Simulation summary

formula; space group; theory; result
HfZrIr2Sb2; P-42m; DFT-LDA; unit cell volume (12 atoms) 250.3 Å³
Pd₃Se₄; C2/m; DFT-LDA; unit cell volume (14 atoms) 258.3 Å³